Simulation summary

Formula  Space group  Method  Young's modulus [GPa]
Cr<sub>4</sub>ReB<sub>3</sub>  I4/mcm  DFT (r2SCAN)  392